DFT results

## orthorhombic Sn<sub>4</sub>MnMg (Fmmm, orthorhombic), Cu-on-Mn substitution, site fraction 1/4
PBEsol results
substitution energy: 0.16 eV

## Y2ZnSe4 (Fd-3m)
the study of doping limits (r2SCAN+rVV10, against HSE06's band edges) results
n-type doping limit below the conduction-band bottom: -1.00 eV
p-type doping limit above the valence-band top: 0.26 eV
higher doping limit: 0.26 eV

## cubic Ag<sub>3</sub>PO<sub>4</sub> (110)/cubic BaZrO<sub>3</sub> (110)
r2SCAN+rVV10 results
work of separation: 1.52 J/m²
shortest distance across: 2.07 Å
interface dipole: -0.46 eV

## monoclinic GaInZnMg<sub>2</sub> (P2<sub>1</sub>/m, monoclinic)
r²SCAN results
shear modulus: 20.7 GPa
Young's modulus: 54.8 GPa
Poisson ratio: 0.32
density: 4.82 g/cm³
hydrostatic bulk modulus: 51.7 GPa
universal anisotropy index: 0.78

## CsRbLi2Br4 (Amm2)
PBEsol results
volume: 32.0 Å³ per atom

## orthorhombic InZn<sub>3</sub>Zr<sub>2</sub> (Fmmm, orthorhombic)
r²SCAN results
bulk modulus: 108 GPa

## Cs2BaMg2S4 (C2/m)
PET-OMAD-S (machine-learned potential) results
volume: 30.7 Å³ per atom

## orthorhombic FeWB (Pnma, orthorhombic), (100) surface plane, top layer B, then Fe
r²SCAN results
surface energy: 3.40 J/m²

## TiHf<sub>4</sub>SSe<sub>9</sub>, neutral Ti antisite on the Hf site (site 2 of 4) in a sheet, 30 atoms per supercell
r²SCAN results
ionization potential: 5.90 eV

## monoclinic Sn<sub>4</sub>CuCo<sub>2</sub>Ni (C2/m, monoclinic)
r²SCAN results
energy of formation: 0.02 eV per atom

## triclinic Au<sub>6</sub>ThRb<sub>2</sub> (P1, triclinic), spin-restricted
r2SCAN+rVV10 results
density: 11.56 g/cm³
cohesive energy: 3.74 eV/atom
states at Fermi level: 0.344 per eV per atom

## monoclinic ZnCd<sub>2</sub>Hg<sub>2</sub>Te<sub>5</sub> (Cm, monoclinic), (30-2) surface plane
r2SCAN+rVV10 results
surface energy: 0.34 J/m²

## a-Hf<sub>28.4</sub>Y<sub>6.7</sub>La<sub>2.2</sub>O<sub>47.6</sub>N<sub>15</sub>
r2SCAN+rVV10 results
remark: a learned potential made the glass
harmonic heat capacity (100 K): 0.124 J/(g K)
harmonic heat capacity (150 K): 0.179 J/(g K)
harmonic heat capacity (200 K): 0.222 J/(g K)
harmonic heat capacity (250 K): 0.254 J/(g K)
harmonic heat capacity (300 K): 0.278 J/(g K)
harmonic heat capacity (400 K): 0.307 J/(g K)

## tetragonal ScCuBa<sub>2</sub>O<sub>4</sub> (P4/mmm, tetragonal)
r²SCAN results
shear modulus: 38.8 GPa
Young's modulus: 103 GPa
Poisson ratio: 0.32
density: 5.47 g/cm³
hydrostatic bulk modulus: 97.2 GPa
universal anisotropy index: 2.6

## tetragonal Zn<sub>2</sub>Hg<sub>2</sub>CdSe<sub>5</sub> (I-4m2, tetragonal)
HSE06 results
lowest optical phonon at the zone centre (negative if imaginary): 24.71 cm⁻¹

## 6H-rubidium magnesium trifluoride, Al-on-Mg substitution, 4f site at (1/3, 2/3, 0.65), at the chemical potential limit minimizing the defect formation energy
r2SCAN with HSE06 band edges results
remark: further charges may be stable
formation energy with Fermi level in mid gap: -1.41 eV